crystal  space group  theory  result
TeF6  Pnma  r2SCAN+rVV10, harmonic  maximum phonon frequency (dispersion-corrected r2SCAN) 751 cm^-1; lattice vibrational entropy at T = 298 K calculated with vdW-corrected r2SCAN 179.2 J/(mol K); ω of the most imaginary phonon mode (vdW-corrected r2SCAN, negative, 0 if absent) 0 cm^-1
In1 Pt1 Sr1  Pnma  r2SCAN+rVV10, harmonic  maximum phonon frequency (dispersion-corrected r2SCAN) 164 cm^-1; lattice vibrational entropy at T = 298 K calculated with vdW-corrected r2SCAN 133.2 J/(mol K); ω of the most imaginary phonon mode (vdW-corrected r2SCAN, negative, 0 if absent) 0 cm^-1; 1D u_rms(Pt) at 0 K (r2SCAN+rVV10) 0.03531 Å; average force constant of the Pt atoms from the r2SCAN meta-GGA 78 N/m; square root of the one-axis MSD of platinum atoms at 298 K calculated with the r²SCAN functional 0.096 Å